Computed values

[r2SCAN+U] Ge1 O4 V1 (I-4, no. 82): depth of the other spin channel's band edge below the valence band maximum = 2.84 eV, width of the fully spin-polarized energy window above the CBM = 0.84 eV
[r2SCAN meta-GGA] Co1 Cu2 Sc8 (C2/m, no. 12): 3d-projected local density of states at the Fermi level per eV per scandium atom = 0.54, 3d-projected local density of states at the Fermi level per eV per cobalt atom = 0.29, 3d-projected local density of states at the Fermi level per eV per copper atom = 0.060
[r2SCAN meta-GGA] Mn5 Ni1 Pd6 (Immm, no. 71): net spin moment = 0.0 Bohr magnetons per atom
[r2SCAN meta-GGA] Ca1 Cd1 O4 V1 (Cm, no. 8): min. optical phonon freq. at Γ (imag. as negative) = -86.50 cm^-1
[optB86b-vdW] PdCu4Ni2 (P-1): D(E) averaged from about 0.2 eV below to about 0.2 eV above EF = 0.735 states/eV per atom
[PBEsol0] S (P3_221, no. 154), +3.6% shear strain between [1-100] and [11-20]: theoretical band-gap energy = 4.0 eV [expt.: unstrained S (orthorhombic, Fddd): band gap 2.6 eV]
[r2SCAN+U] F1 Mo1 O4 P1 (C2/m, no. 12): net spin moment = 0.0 Bohr magnetons per atom
[r2SCAN meta-GGA] Co2 Mn1 Se4 (Fd-3m, no. 227), at 600 K: heat-carrier mean free path (median) = 47 nm, thermal-conductivity-weighted median phonon group velocity = 2.4 km s⁻¹, median phonon scattering time for heat-carrying modes = 19 ps
[r2SCAN+rVV10 with HSE06 band edges] SiO2(001) [P4_12_12] deposited on CaZn2P2(0001): band offset VBM(SiO2) − VBM(CaZn2P2) = -4.22 eV, band offset CBM(SiO2) − CBM(CaZn2P2) = 1.83 eV
[SevenNet-l3i5 (machine-learned potential)] Al1 Cu2 Mg8 Zn1 (P422, no. 89), +1% uniaxial strain along [001], other dimensions held (remark: without LO-TO splitting): highest-frequency Γ mode without LO–TO splitting = 275 cm^-1
[r2SCAN meta-GGA] Cu3 Ni1 (Pm-3m, no. 221), at 600 K: 100 × F_cubic/F_harmonic at classical thermal displacements = 25, Γ_4ph as a percentage of Γ_total for heat-carrying phonons = 23, percentage contribution of tunneling to thermal conductivity = 5
[r2SCAN+rVV10] Li2USn3Se6 (C2/m): distance to the convex hull = 54 meV per atom, E_coh = 3.92 eV atom⁻¹, D_calc = 5.91 g/cm³, formation enthalpy with spin-orbit coupling = -0.927 eV atom⁻¹
[r2SCAN+rVV10] As1 Co2 Te2 (P6_3/mmc, no. 194): average QTAIM atomic volume of Co = 11.3 Å3, average QTAIM atomic volume of As = 17.1 Å3, average QTAIM atomic volume of Te = 27.5 Å3
[HSE06+SOC] As3 Ga4 P1 (P-43m, no. 215), conduction electrons: S (300 K, doping 1e+18 cm⁻³) = -187 μV K⁻¹, S (300 K, doping 1e+19 cm⁻³) = -94 μV K⁻¹, S (300 K, doping 1e+20 cm⁻³) = -98 μV K⁻¹
[r2SCAN+rVV10] Ba1 F1 Sb1 Se2 (P-1, no. 2): distance to the convex hull = 0.0 meV per atom, E_coh = 4.20 eV atom⁻¹, D_calc = 5.35 g/cm³, formation enthalpy with spin-orbit coupling = -1.939 eV atom⁻¹
[r2SCAN meta-GGA] La1 Mg1 Rh1 (Pnma, no. 62): average QTAIM atomic volume of La = 23.5 Å3, average QTAIM atomic volume of Mg = 8.0 Å3, average QTAIM atomic volume of Rh = 36.1 Å3